Compound, Space group, Functional, Heat of formation [eV atom⁻¹]
HfPt₇Si₂, I4/mmm, r2SCAN, -0.95
MnNi₁₄Cu, P4/mmm, r2SCAN, -0.03
Ti₆NiSn₂, P6̄2m, r2SCAN, -0.35
Mg₄Te₃Se, P4̄3m, LDA, -0.93
Au₈Al₂Bi, C2/m, r2SCAN, -0.14
CuPdSbS3, P212121, r2SCAN+rVV10, -0.41
CaEuAuAs, F4̄3m, r2SCAN, -1.11
Pd3B, Pnma, r2SCAN, -0.27
DyRu₂P₂, I4/mmm, r2SCAN, -1.15
Fr₂CrCl₅·4H₂O, C2/c, r2SCAN+U, -1.43
Au8Zn2Sn, C2/m, r2SCAN, -0.10
Ni5Al2Si, Pbam, r2SCAN, -0.56